Calculated properties

Formula; Space group; Functional; Result
ZrRhCo4; No. 216; r²SCAN+rVV10; "cell volume V 306.9 Å³; number of atoms in the cell 24"
cobalt monosilicide; No. 216; WC; "cell volume V 127.3 Å³; number of atoms in the cell 8; volume per atom 15.91 Å³"
niobium disulfide; No. 12; rev-vdW-DF2; "cell volume V 113.5 Å³; number of atoms in the cell 6"
MnSn4; No. 139; r²SCAN; "cell volume V 255.9 Å³; number of formula units Z 2"
Hf7W(P2O7)8; P1; r²SCAN; cell volume V (Z = 1) 1166 Å³
purple plague (AuAl2); Fm-3m; rMS-RPBEl; cell volume V (12 atoms) 219.6 Å³
Ag2NiSn; No. 6; r²SCAN; cell volume V (8 atoms) 136.2 Å³
Mg10AlSi8AsP20; No. 82; r²SCAN; "cell volume V 1690 Å³; number of atoms in the cell 80"